tetragonal HfLu₂O₄Br₂ (space group I4/mmm) by DFT (PBE) => unit-cell volume 334.3 Å³, number of atoms in the cell 18
Ca3Fe2Ge4 (space group C2/m) by DFT (r2SCAN) => conventional cell volume (18 atoms) 371.3 Å³
cubic SnSe (space group F4̄3m) by DFT (LDA) => unit-cell volume 284.1 Å³, number of formula units Z 4
C5H9O4PS (space group Pna21) by r2SCAN+rVV10 => unit cell volume (Z = 4) 744.8 Å³